Sc3Pd2CuAl3 (space group P-62m)
functional: r2SCAN meta-GGA
reflectance dip wavelength: 690 nm
reflectance at the dip: 57 %

HfTiCu (space group I4mm)
functional: r2SCAN meta-GGA
reflectance dip wavelength: 700 nm
reflectance at the dip: 54 %

CoS (space group P4/nmm)
functional: r²SCAN+rVV10
reflectance dip wavelength: 480 nm
reflectance at the dip: 38 %

RhPt2Al4 (space group R-3m)
functional: r2SCAN meta-GGA
reflectance dip wavelength: 740 nm
reflectance at the dip: 53 %

HfTi4N6 (space group Cmcm)
functional: r2SCAN meta-GGA
reflectance dip wavelength: 690 nm
reflectance at the dip: 16 %

NaCu3MnS4 (space group P-43m)
functional: r2SCAN meta-GGA
reflectance dip wavelength: 600 nm
reflectance at the dip: 13 %

Ga2BiAs (space group I-42d)
functional: r²SCAN+rVV10
reflectance dip wavelength: 480 nm
reflectance at the dip: 40 %

ZrNi4Al8 (space group I4/mmm)
functional: r2SCAN meta-GGA
reflectance dip wavelength: 390 nm
reflectance at the dip: 45 %

Ca2NiRuGe2 (space group P-4m2)
functional: r2SCAN meta-GGA
reflectance dip wavelength: 470 nm
reflectance at the dip: 39 %

Sr2Ir2Cu (space group Immm)
functional: r2SCAN meta-GGA
reflectance dip wavelength: 600 nm
reflectance at the dip: 43 %

BaAgAl (space group C2/m)
functional: r2SCAN meta-GGA
reflectance dip wavelength: 550 nm
reflectance at the dip: 49 %

Hf8Pd3Cu (space group P4/mmm)
functional: r2SCAN meta-GGA
reflectance dip wavelength: 420 nm
reflectance at the dip: 52 %